Computed values

With r²SCAN+rVV10, we obtain for Be3 Te4 Zn1 (I-42m, tetragonal) a cell volume V (16 atoms) of 379.7 Å³. Calculations on Ta2W2Mo2As5P (Cm) with PBE yield a unit cell volume (24 atoms) of 397.6 Å³. With r²SCAN, we obtain for Co12 Nb1 Ta1 W2 (Fmm2, orthorhombic) (remark: doubtful) a unit cell volume of 759.1 Å³, a number of formula units Z of 4 and a volume per atom of 11.86 Å³. With rSCAN, we obtain for Cs1 Na1 Te1 (P4/nmm, tetragonal) a volume of the conventional unit cell (Z = 2) of 244.3 Å³.